Simulation summary

r2SCAN predicts that Ti3C2As (R-3m, No. 166) has a cell volume (hexagonal axes) of 438.1 Å³ and a number of atoms in the cell of 36.
r2SCAN+rVV10 gives Ti8Hf5Se12S14 (P-3m1, No. 164) a cell volume of 846.3 Å³ and a number of formula units Z of 1.
PBEsol predicts that BiHgNi3S2 (R-3m, No. 166) has a volume of the unit cell (hexagonal axes, 21 atoms) of 345.7 Å³ and a volume per atom of 16.46 Å³.
SevenNet-0 (machine-learned potential) predicts that SnZrPb2O6 (I4/m, No. 87) has a unit cell volume (20 atoms) of 285.9 Å³.
r2SCAN predicts that Be2LuC2 (P-3m1, No. 164) has a volume of the unit cell (5 atoms) of 49.75 Å³.
PET-OMat-S (machine-learned potential) gives η-Hf3N2 a unit cell volume (hexagonal axes) of 209.3 Å³ and a number of formula units Z of 3.
PBEsol gives NiPdCo3 (Cmcm, No. 63) a unit-cell volume (Z = 4) of 228.0 Å³.
PET-OMAD-S (machine-learned potential) gives Al6Zr3HfSc2 (Imm2, No. 44) a unit cell volume of 449.2 Å³, a number of formula units Z of 2 and a volume per atom of 18.72 Å³.
HSE06 gives Bi2CoSr3O9 (P-3m1, No. 164) (remark: doubtful) a conventional cell volume of 208.8 Å³ and a number of formula units Z of 1.
r2SCAN gives Ca9In3O2 (C2/m) a unit-cell volume of 721.3 Å³ and a number of formula units Z of 2.
r2SCAN+rVV10 gives 1T-titanium disulfide a unit cell volume of 57.67 Å³, a number of atoms in the cell of 3 and a volume per atom of 19.22 Å³.
SG4 predicts that MoZrN (P4/nmm, No. 129) has a cell volume V of 79.03 Å³ and a number of atoms in the cell of 6.
BEEF-vdW predicts that PdBr2 (palladium bromide) (Pa-3, No. 205) has a unit cell volume of 288.0 Å³, a number of atoms in the cell of 12 and a volume per atom of 24.00 Å³.
PBEsol gives TiO2 (titanium dioxide) (P6_3/mmc, No. 194) a conventional cell volume of 290.4 Å³ and a number of atoms in the cell of 12.
r2SCAN gives RhP3O9 (Cc) a unit cell volume of 633.9 Å³, a number of formula units Z of 4 and a volume per atom of 12.19 Å³.
HSE06 gives γ-cesium lead triiodide a unit cell volume of 949.2 Å³, a number of formula units Z of 4 and a volume per atom of 47.46 Å³.